Simulation summary

* monoclinic Mn3P3Sc (P21/m, #11): r2SCAN+rVV10 cell volume V 223.9 Å³, number of formula units Z 2, volume per atom 15.99 Å³
* Cr2O5 (C2/c): r2SCAN+U cell volume V 350.0 Å³, number of formula units Z 4, volume per atom 12.50 Å³
* hexagonal FeSn2Zr6 (P-62m, #189): r2SCAN meta-GGA cell volume V (Z = 1) 192.7 Å³, volume per atom 21.41 Å³
* monoclinic ordered Cd0.5Zn0.5Se0.75Te0.25 (C2, #5): HSE06 hybrid DFT cell volume V 437.3 Å³, number of atoms in the cell 16
* rhombohedral Fe2LuO4 (R-3m, #166): HSE06+D3 (remark: D3 may have made this false) cell volume V (hexagonal axes, 21 atoms) 254.1 Å³
* monoclinic BiCaO3 (P21/c, #14): r2SCAN+rVV10 cell volume V (20 atoms) 284.4 Å³
* monoclinic ordered Sn0.4Si0.3Ge0.3 (Cm, #8): r2SCANh cell volume V 522.1 Å³, number of atoms in the cell 20
* Li6Mn3O2F8 (Pm): r2SCAN+U cell volume V (Z = 1) 196.1 Å³